Computed values

Q: What does r2SCAN+rVV10 give for Cu2SnBr6 in C2/m?
A: The cell volume is 505.1 Å³ and the number of formula units Z is 2.

Task: estimate the PET-OMAD-S (machine-learned potential) result for monoclinic Pb₄TeSe₃ in #12.
Answer: cell volume 962.0 Å³ and number of formula units Z 4

Q: What does DFT (r2SCAN) give for Sr2PdPtZn in Imm2?
A: The cell volume (Z = 2) is 236.7 Å³.

Q: What does r2SCAN+rVV10 give for tetragonal KAgRe₂O₈ in #82?
A: The cell volume (24 atoms) is 354.0 Å³.

Task: estimate the DFT (r2SCAN) result for tetragonal Y₂Ru in #140.
Answer: cell volume (Z = 4) 293.0 Å³

Q: What does DFT (r2SCAN) give for hexagonal LaGeAl in #187?
A: The cell volume (3 atoms) is 71.00 Å³.

Q: What does DFT (LDA) give for rhombohedral LiAlC₂O₆ in #148?
A: The cell volume (hexagonal axes) is 248.6 Å³ and the number of formula units Z is 3.

Q: What does DFT-PBEsol give for tetragonal Rb₂Ca₂H₄ClF in #139?
A: The cell volume (Z = 2) is 395.9 Å³.

Task: estimate the DFT-PBEsol result for tetragonal CaHgGe in #129.
Answer: cell volume 140.9 Å³ and number of atoms in the cell 6

Q: What does DFT (r2SCAN) give for monoclinic Pd₄Au₃ in #12?
A: The cell volume is 229.5 Å³ and the number of atoms in the cell is 14.

Task: estimate the DFT (r2SCAN) result for orthorhombic MgFe₂CrO₆ in #33.
Answer: cell volume 412.4 Å³, number of atoms in the cell 40 and volume per atom 10.31 Å³

Task: estimate the DFT-PBEsol result for ScInN2 in P4/mmm.
Answer: cell volume 47.51 Å³ and number of atoms in the cell 4

Task: estimate the DFT (r2SCAN) result for NbNO in I41md.
Answer: cell volume 157.9 Å³ and number of atoms in the cell 12

Q: What does r2SCAN+rVV10 give for hexagonal Y₂RhGa₃ in #194?
A: The cell volume (12 atoms) is 221.5 Å³.

Q: What does DFT (r2SCAN) give for Nb3B4 in Immm?
A: The cell volume (14 atoms) is 146.4 Å³.

Q: What does PET-OMat-S (machine-learned potential) give for rhombohedral W₄Cr₉ in #166?
A: The cell volume (hexagonal axes, Z = 3) is 510.8 Å³.

Task: estimate the MS1 result for Na2H2I3Br in Fmm2.
Answer: cell volume 951.0 Å³ and number of atoms in the cell 32

Q: What does DFT (r2SCAN) give for tetragonal Ni₄Cu₂₀Be₂₂PbSn in #99?
A: The cell volume (Z = 1) is 499.7 Å³ and the volume per atom is 10.41 Å³.

Task: estimate the DFT (r2SCAN) result for rhombohedral MnSc₂VO₆ in #146.
Answer: cell volume (hexagonal axes, 30 atoms) 330.6 Å³

Task: estimate the r2SCAN+rVV10 result for orthorhombic C₄H₄N₆ in #43.
Answer: cell volume (112 atoms) 1140 Å³

Q: What does DFT-PBEsol give for zabuyelite (Li2CO3) in C2/c?
A: The cell volume (24 atoms) is 233.1 Å³.

Task: estimate the GFN1-xTB (tight binding) result for rhombohedral GaB₄As₅ in #160.
Answer: cell volume (hexagonal axes, Z = 3) 447.9 Å³ and volume per atom 14.93 Å³

Q: What does DFT (r2SCAN) give for Ti2CoRhBi2 in Pm?
A: The cell volume (24 atoms) is 457.0 Å³.

Q: What does DFT (r2SCAN) give for trigonal Cu₃Mg₈SbO₁₂ in #162?
A: The cell volume is 285.8 Å³ and the number of atoms in the cell is 24.

Task: estimate the DFT-PBEsol result for monoclinic Pt₃TeSe₃S₂ in #8.
Answer: cell volume (18 atoms) 367.3 Å³

Task: estimate the DFT (r2SCAN) result for Ta3GeAs5 in C2.
Answer: cell volume (18 atoms) 299.5 Å³ and volume per atom 16.64 Å³

Task: estimate the DFT (LDA) result for rhombohedral bismuth telluride in #166.
Answer: cell volume (hexagonal axes) 497.3 Å³ and number of atoms in the cell 15

Q: What does PET-OMAD-S (machine-learned potential) give for matlockite-type SrFBr in #129?
A: The cell volume is 127.4 Å³ and the number of formula units Z is 2.

Task: estimate the SevenNet-0 (machine-learned potential) result for monoclinic VAs₄ in #15.
Answer: cell volume (Z = 4) 390.7 Å³ and volume per atom 19.53 Å³

Task: estimate the r2SCAN+rVV10 result for orthorhombic cesium thorate in #63.
Answer: cell volume 593.3 Å³ and number of formula units Z 4

Q: What does DFT-PBEsol give for AlS in I4/mmm?
A: The cell volume (8 atoms) is 136.7 Å³.

Q: What does DFT (LDA) give for trigonal CsTiO₆Cl in #149?
A: The cell volume (9 atoms) is 132.0 Å³.